Q: What does MACE-MPA-0 (machine-learned potential) give for NbSr2O4 in I4/mmm?
A: The lowest zone-centre optic mode frequency (negative when imaginary) is 62.21 1/cm.